crystal & symmetry & functional & Drude plasma energy ħω_p [eV] \\
\hline
A15 Nb₃Sb & - & r2SCAN, from the optical spectrum & 2.43 \\
W7Mo & Im-3m & r2SCAN, from the optical spectrum & 7.44 \\
In2GaO4 & Fd-3m & r2SCAN+rVV10, from the optical spectrum & 3.60 \\
La₄Sb₂Te & No. 122 & r2SCAN+rVV10, from the optical spectrum & 1.86 \\
Heusler Cu₂TiAl & - & r2SCAN, from the optical spectrum & 4.84 \\
GaSnBi & No. 62 & r2SCAN+rVV10, from the optical spectrum & 6.19 \\
Ga₂TaO₃ & No. 162 & r2SCAN+rVV10, from the optical spectrum & 6.05 \\
Sc₄GeSe₃ & No. 221 & r2SCAN, from the optical spectrum & 4.22 \\